Calculated properties

Within r2SCAN+rVV10, orthorhombic platinum(II) sulfate (PtSO4) (Ibam) is found to have an average electron effective mass of 0.65 m_0.

Within r2SCAN, Ti2CuGe (P4/mmm) is found to have a lowest ω_opt(Γ) (< 0 if imaginary) of 118.1 cm^-1.

Within MACE-MPA-0 (machine-learned potential), hexagonal FePdS2 (P-6m2) (-3% uniaxial strain along [0001]) is found to have an elastic strain energy of 11.20 meV/atom and an applied uniaxial stress (σ > 0 for tension) of -7.766 GPa.

Within r2SCAN+U+rVV10, hexagonal Cs3Cr2Cl9 (P63/mmc) is found to have a largest phonon frequency in the Brillouin zone of 372 cm^-1, a maximum longitudinal phonon frequency at the Gamma point of 370 cm^-1, an average phonon frequency of 160 cm^-1, a Debye temperature ΘD based on the mean phonon frequency ⟨ω⟩ of 308 K, a max. phononic bandgap width of 45 cm^-1 and a zero-point energy (ZPE) of 29.8 meV/atom.

a (101)-oriented tetragonal La2NiO4 surface (I4/mmm) (outermost layer O, subsurface La, from the bulk band edges) was studied in HSE06, where its CBM depth below vacuum equals 1.58 eV.

monoclinic aluminium oxyfluoride (AlOF) (P21/c) was studied in r2SCAN, where its Pugh's ratio B/G equals 2.09, its longitudinal sound velocity equals 7.84 km s⁻¹, its shear wave velocity equals 4.24 km s⁻¹, its Debye-averaged speed of sound equals 4.73 km s⁻¹, its θD equals 641 K and its minimum lattice thermal conductivity equals 1.9 W/m-K.

monoclinic V2Ga2Al7 (C2/m) was studied in r2SCAN, where its B0 equals 104 GPa.

In experiments on InTe (tetragonal, I4/mcm), the electron mass is 0.09 m_e. InTe (C2/m) was studied in r2SCAN+rVV10, where its electron m* at 15° relative to the c axis equals 0.098 m_0, its me*[010] equals 0.11 m_0 and its electron effective mass at 15° from the normal to the bc plane equals 0.31 m_0.

rhombohedral Ca3VBr8 (R-3m) was studied in r2SCAN+U+rVV10, where its asymptotic Curie temperature equals -2.8 K.

Within r2SCAN, monoclinic MnAuSb2 (Pm) is found to have a magnetization of 0.52 T and a DOS spin polarization at EF of 0.0 %.

Within r2SCAN, Ru4Al3Si (R-3m) is found to have a luminous transmittance T_lum for a 10 nm thin film of 60 %, a spectral width of the indefinite-permittivity range of 0.00 eV and an average interband ε₂ between 800 and 2500 nm of 5.5.

Within r2SCAN+rVV10 with HSE06 band edges, an O-for-Se substitution (O_{Se}) in monoclinic Ba3P2Se8 (P21/c) (site 4e at 0.12 0.55 0.15, in the growth that favours it most) is found to have a defect formation energy of the 0 charge state for EF at the valence band edge of 0.39 eV.

Conduction electrons in tetragonal LaIrGe3 (I4mm) was studied in HSE06 + spin-orbit coupling, where its S at carrier concentration 1e+18 cm⁻³ and T = 900 K equals 2 uV/K, its S at carrier concentration 1e+19 cm⁻³ and T = 900 K equals 2 uV/K, its S at carrier concentration 1e+20 cm⁻³ and T = 900 K equals 2 uV/K and its S at carrier concentration 1e+21 cm⁻³ and T = 900 K equals 0 uV/K.

monoclinic Tl2AgGa3Al4S12 (P21) was studied in r2SCAN, where its V/N equals 23.5 Å³/atom.

monoclinic NbS2Cl2 (C2/m) was studied in r2SCAN+rVV10, where its energy of exfoliation equals 15.2 meV Å⁻², its energy per atom required to isolate a layer from the bulk equals 53 meV/atom, its ionisation energy I of the free-standing layer equals 5.93 eV, its E_vac − E_CBM (monolayer) equals 3.99 eV and its geometric thickness of one layer (without vdW radii) equals 4.06 Å.

In experiments on Mg2GeO4 (spinel, Fd-3m), the optical gap is 5.1 eV (film, spectroscopic ellipsometry). Within HSE06@PBE, Mg2GeO4 (Fd-3m) (at 9 GPa) is found to have a computed direct gap Eg,dir of 5.531 eV.

Within r2SCAN, orthorhombic Sr2RhPdAl4 (Amm2) is found to have an imaginary part of the interband dielectric function at 0.5 eV of 62, an imaginary part of the interband dielectric function at 0.75 eV of 41, an imaginary part of the interband dielectric function at 1 eV of 27, an imaginary part of the interband dielectric function at 1.25 eV of 20, an imaginary part of the interband dielectric function at 1.5 eV of 13 and an imaginary part of the interband dielectric function at 2 eV of 7.9.

Within r2SCAN, K2W3O9(TeO3) (P21/c) is found to have an electron DOS effective mass of 3.8 m_0, a NC (300 K) of 1.9e+20 cm^-3, an energy difference between the first and second conduction bands of 0.00 eV, a hole effective mass mp* of 7.5 m_0, a DOS effective mass m*_DOS (holes) of 7.4 m_0 and an effective DOS Nv (T = 300 K) of 5e+20 cm^-3.

tetragonal Ca2RhPtN (P4/mmm) was studied in HSE06, where its computed band gap including spin-orbit coupling equals 0.00 eV.

Within r2SCAN, orthorhombic Ba2YInO5 (Cmc21) is found to have an In–O nearest-neighbor distance of 2.06 Å, an Y–O nearest-neighbor distance of 2.24 Å and a Ba–O nearest-neighbor distance of 2.58 Å.

Within r2SCAN + spin-orbit coupling, monoclinic Ba3Sr2Si2N6 (C2/c) is found to have an intrinsic Seebeck coefficient along the direction of highest electrical conductivity at 900 K of -555 uV/K, a thermoelectric power of the undoped crystal along its second-best conducting axis at 900 K of -730 uV/K and a 900 K undoped thermopower along the axis of third-highest σ of -697 uV/K.

Within r2SCAN, trigonal Ni2RuRh2 (P-3m1) is found to have a spectral width of the indefinite-permittivity range of 0.00 eV and an average interband ε₂ between 800 and 2500 nm of 98.

hexagonal LaNi4Ga6 (P-6m2) was studied in r2SCAN (remark: metallic, and in good metals electrons carry most of the heat), where its Pugh's ratio B/G equals 2.33, its longitudinal sound velocity equals 4.97 km s⁻¹, its shear wave velocity equals 2.60 km s⁻¹, its Debye-averaged speed of sound equals 2.91 km s⁻¹, its θD equals 351 K and its minimum lattice thermal conductivity equals 0.93 W/m-K.

Within r2SCAN + spin-orbit coupling, paraelectric antimony sulfide iodide (Pnma) is found to have a hole-band spin splitting of 0.00 meV, a k-linear spin-splitting coefficient of the valence band of 0.00 eV Å, a spin splitting of the conduction band of 0.00 meV and a spin-splitting strength α in the conduction band of 0.00 eV Å.